monoclinic K2Mg2O3 [P2_1/c, no. 14] | r²SCAN | formation energy relative to the convex hull 23 meV/atom | atomization energy per atom 4.13 eV atom⁻¹ | mass per unit volume 2.77 g/cc
tetragonal Ca4AsNSe [I4mm, no. 107], p-type conduction | HSE06 + spin-orbit coupling | S at carrier concentration 1e+18 cm⁻³ and T = 900 K 631 μV/K | S at carrier concentration 1e+19 cm⁻³ and T = 900 K 434 μV/K | S at carrier concentration 1e+20 cm⁻³ and T = 900 K 247 μV/K | S at carrier concentration 1e+21 cm⁻³ and T = 900 K 105 μV/K
rhombohedral CuFeF6 [R-3, no. 148] | r2SCAN+U | mass-specific isochoric heat capacity at 298 K 0.702 J/(g K)
rhombohedral La3N2F2 [R-3m, no. 166] | r2SCAN+D4 | ΔHf -2.64 eV atom⁻¹